{"formula": "orthorhombic CoHoSi₂", "sg": "No. 63", "xc": "r2SCAN", "real part of the dielectric function at 633 nm": 1.2, "absorptive part ε2 of the complex permittivity for 633 nm light": 11}